Task: estimate the r2SCAN result for ordered Pd7Ga0.5Al0.5 (P4/mmm).
Answer: formation energy relative to the convex hull 16 meV per atom, cohesive energy 4.28 eV/atom, electronic DOS g(EF) 0.98 per eV per atom, γ_band 18.48 mJ/(mol K²) and theoretical density 11.18 g cm⁻³

Task: estimate the r2SCAN result for rubidium yttrium sulfide (RbYS4) (P4/nbm).
Answer: S_vib(50 K) 21.0 J/(mol K), S_vib(100 K) 64.8 J/(mol K), S_vib(200 K) 139.2 J/(mol K), S_vib(298 K) 191.4 J/(mol K), S_vib(600 K) 291.0 J/(mol K) and S_vib(1000 K) 366.6 J/(mol K)

Task: estimate the r2SCAN result for hexagonal MnNiGe (P63/mmc).
Answer: formation energy relative to the convex hull 39 meV per atom, cohesive energy 4.21 eV/atom, electronic DOS g(EF) 0.31 per eV per atom, γ_band 2.16 mJ/(mol K²) and theoretical density 7.89 g cm⁻³

Q: What does r2SCAN give for intermetallic Ba2Mg16In (R3m)?
A: The formation energy relative to the convex hull is 7 meV per atom, the cohesive energy is 1.88 eV/atom, the electronic DOS g(EF) is 0.45 per eV per atom, the γ_band is 20.3 mJ/(mol K²) and the theoretical density is 2.57 g cm⁻³.

Task: estimate the r2SCAN result for intermetallic Zr2Pt2AlBi (I-42d).
Answer: heat capacity at constant volume (50 K) 46.2 J/(mol K), heat capacity at constant volume (100 K) 97.2 J/(mol K), heat capacity at constant volume (200 K) 132.0 J/(mol K), heat capacity at constant volume (298 K) 141.0 J/(mol K), heat capacity at constant volume (600 K) 147.6 J/(mol K) and heat capacity at constant volume (1000 K) 148.8 J/(mol K)

Task: estimate the r2SCAN result for intermetallic Mg4InBi (P4/mmm).
Answer: formation energy relative to the convex hull 13 meV per atom, cohesive energy 2.11 eV/atom, electronic DOS g(EF) 0.08 per eV per atom, γ_band 1.08 mJ/(mol K²), theoretical density 4.35 g cm⁻³ and DFT+SOC formation energy -0.180 eV/atom

Q: What does r2SCAN give for calcium lanthanum germanide (Ca3LaGe2) (Pmc21)?
A: The formation energy relative to the convex hull is 42 meV per atom, the cohesive energy is 3.68 eV/atom, the electronic DOS g(EF) is 0.28 per eV per atom, the γ_band is 3.90 mJ/(mol K²) and the theoretical density is 3.91 g cm⁻³.

Task: estimate the r2SCAN result for intermetallic TaMoGa (I4mm).
Answer: formation energy relative to the convex hull 76 meV per atom, cohesive energy 5.69 eV/atom, electronic DOS g(EF) 0.32 per eV per atom, γ_band 2.22 mJ/(mol K²), theoretical density 11.87 g cm⁻³ and DFT+SOC formation energy -0.214 eV/atom

Task: estimate the r2SCAN result for amorphous Zr67Cu28Al5 (remark: a learned potential made the glass).
Answer: electronic DOS g(EF) 0.93 per eV per atom and unrenormalised electronic heat capacity coefficient 2.6 ×10⁻⁴ k_B/K per atom

Task: estimate the PBEsol+DMFT result for ReNi7 (Fm-3m).
Answer: coefficient of the T-linear term in the electronic heat capacity 45.336 mJ/(mol K²)

Q: What does r2SCAN+U, harmonic give for copper iron oxide (CuFeO3) (R-3)?
A: The ω_upper/ω_lower of the lowest-lying phonon gap (r2SCAN+U, 1 if none) is 1.02, the zero-point energy (r2SCAN+U) is 66.8 meV per atom and the S_vib (298 K, r2SCAN+U) is 84.5 J/(mol K).

Q: What does PBEsol+DMFT give for Mn3Cu (Pmmn)?
A: The coefficient of the T-linear term in the electronic heat capacity is 26.948 mJ/(mol K²).

Q: What does r2SCAN give for lanthanum yttrium magnesium nitride (LaY2MgN) (P4/mmm)?
A: The formation energy relative to the convex hull is 73 meV per atom, the cohesive energy is 4.50 eV/atom, the electronic DOS g(EF) is 0.74 per eV per atom, the γ_band is 8.75 mJ/(mol K²) and the theoretical density is 4.76 g cm⁻³.

Q: What does r2SCAN+U give for ScVP2O8 (C2/m)?
A: The heat capacity at constant volume (50 K) is 17 J/(mol K), the heat capacity at constant volume (100 K) is 65 J/(mol K), the heat capacity at constant volume (200 K) is 144 J/(mol K), the heat capacity at constant volume (298 K) is 192 J/(mol K), the heat capacity at constant volume (600 K) is 258 J/(mol K) and the heat capacity at constant volume (1000 K) is 282 J/(mol K).

Task: estimate the PET-MAD, harmonic, on a structure that the potential relaxed and DFT didn't result for nickel copper phosphide (NiCu4P2) (Cmcm).
Answer: first phononic band gap edge ratio from a machine-learned interatomic potential (upper/lower, 1 when there is no gap) 1.4, ZPE (MLIP) 33.9 meV per atom and vibrational contribution to the entropy at T = 298 K (ML potential) 227.5 J/(mol K)

Q: What does PET-OMAD-S (machine-learned potential) give for yttrium lead carbide (Y3PbC) (Pm-3m)?
A: The lowest zone-centre optic mode frequency (negative when imaginary) is 87.67 cm^-1, the orientation-averaged linear thermal expansion coefficient αL(300 K) is 11.21 10⁻⁶/K, the heat-capacity-weighted average of the mode Grüneisen parameters at 300 K is 1.602, the constant-pressure heat capacity (Cp) at 300 K is 116.00 J/(mol K) and the entropy (298.15 K) is 174.00 J/(mol K).

Q: What does harmonic phonons in HSE06+D3 (as a correction to r2SCAN+rVV10's) give for molybdenum sulfide selenide (MoSeS) (Pnma) (remark: relaxed again to a volume 9% smaller than its try's)?
A: The upper-to-lower edge frequency ratio of the lowest phonon band gap (HSE06, 1 if no gap) is 1.09, the zero-point vibrational energy calculated with HSE06 is 49.6 meV per atom, the phonon entropy at 298 K calculated with the HSE06 hybrid functional is 69.6 J/(mol K) and the CV (298 K, harmonic, HSE06) is 64.2 J/(mol K).

Q: What does r2SCAN give for intermetallic NiRhPdPt (I-4m2)?
A: The formation energy relative to the convex hull is 62 meV per atom, the cohesive energy is 4.98 eV/atom, the electronic DOS g(EF) is 0.93 per eV per atom, the γ_band is 8.76 mJ/(mol K²), the theoretical density is 13.87 g cm⁻³ and the DFT+SOC formation energy is -0.007 eV/atom.

Q: What does r2SCAN, harmonic, at constant volume give for WMo3Re4 (Pmm2)?
A: The constant-volume heat capacity at 298 K (r2SCAN, harmonic approximation) is 190.4 J/(mol K).

Task: estimate the PBEsol+DMFT result for intermetallic Nb2Pt (I4/mcm) (ε_biax = -1.6% in the (001) plane).
Answer: coefficient of the T-linear term in the electronic heat capacity 7.971 mJ/(mol K²)

Q: What does PBEsol+DMFT give for tantalum titanium nitride (TaTiN2) (P31m)?
A: The coefficient of the T-linear term in the electronic heat capacity is 4.716 mJ/(mol K²).

Q: What does r2SCAN+rVV10 give for cesium silver barium chloride (Cs3Ag2BaCl9) (P-3m1)?
A: The formation energy relative to the convex hull is 82 meV per atom, the cohesive energy is 3.29 eV/atom, the electronic DOS g(EF) is 0.32 per eV per atom, the γ_band is 11.4 mJ/(mol K²) and the theoretical density is 3.85 g cm⁻³.

Q: What does r2SCAN give for Rh2SiBi (Pmc21)?
A: The formation energy relative to the convex hull is 219 meV per atom, the cohesive energy is 4.86 eV/atom, the electronic DOS g(EF) is 0.20 per eV per atom, the γ_band is 1.88 mJ/(mol K²), the theoretical density is 10.44 g cm⁻³ and the DFT+SOC formation energy is -0.358 eV/atom.

Q: What does r2SCAN give for intermetallic VWMo (I4mm)?
A: The formation energy relative to the convex hull is 0.0 meV per atom, the cohesive energy is 6.21 eV/atom, the electronic DOS g(EF) is 0.38 per eV per atom, the γ_band is 2.70 mJ/(mol K²), the theoretical density is 12.33 g cm⁻³ and the DFT+SOC formation energy is -0.108 eV/atom.

Task: estimate the r2SCAN+rVV10 result for intermetallic EuYbHg2Bi4 (I4mm).
Answer: formation energy relative to the convex hull 16 meV per atom, cohesive energy 2.55 eV/atom, electronic DOS g(EF) 0.45 per eV per atom, γ_band 8.56 mJ/(mol K²), theoretical density 11.64 g cm⁻³ and DFT+SOC formation energy -0.523 eV/atom

Q: What does PBEsol+DMFT give for a (10-10)-oriented surface of titanium manganese phosphide (Ti6MnP2) (P-62m) (11.7-Å-thick slab)?
A: The coefficient of the T-linear term in the electronic heat capacity is 41.679 mJ/(mol K²).

Task: estimate the r2SCAN result for KVO2(SeO4)·3H2O (P21).
Answer: S_vib(50 K) 31 J/(mol K), S_vib(100 K) 92 J/(mol K), S_vib(200 K) 209 J/(mol K), S_vib(298 K) 304 J/(mol K), S_vib(600 K) 520 J/(mol K) and S_vib(1000 K) 707 J/(mol K)

Q: What does PBEsol+DMFT give for PdSe2F (C2221) (under uniaxial strain of +2% in the [100] direction)?
A: The coefficient of the T-linear term in the electronic heat capacity is 4.700 mJ/(mol K²).

Task: estimate the PET-OMAD-S (machine-learned potential) result for titanium monosilicide (TiSi) (Cmcm).
Answer: lowest zone-centre optic mode frequency (negative when imaginary) 190.8 cm^-1, orientation-averaged linear thermal expansion coefficient αL(300 K) 8.624 10⁻⁶/K, heat-capacity-weighted average of the mode Grüneisen parameters at 300 K 1.524, constant-pressure heat capacity (Cp) at 300 K 42.66 J/(mol K) and entropy (298.15 K) 41.38 J/(mol K)
In the lab, TiSi (Pnma) shows a linear thermal expansion coefficient of 8.8 10⁻⁶/K (293 to 643 K), a heat capacity of 45.4 J/(mol K) (298 K) and a standard entropy of 48.953 J/(mol K) (298 K).

Task: estimate the PBEsol+DMFT result for intermetallic Co6Sn5Al (Cmmm).
Answer: coefficient of the T-linear term in the electronic heat capacity 65.80 mJ/(mol K²)

Task: estimate the r2SCAN result for intermetallic PdAgZn4 (F-43m).
Answer: formation energy relative to the convex hull 82 meV per atom, cohesive energy 2.33 eV/atom, electronic DOS g(EF) 0.30 per eV per atom, γ_band 4.26 mJ/(mol K²) and theoretical density 9.15 g cm⁻³

Q: What does r2SCAN give for intermetallic Co7Pd (P-6m2)?
A: The formation energy relative to the convex hull is 60 meV per atom, the cohesive energy is 4.59 eV/atom, the electronic DOS g(EF) is 0.84 per eV per atom, the γ_band is 15.76 mJ/(mol K²) and the theoretical density is 9.54 g cm⁻³.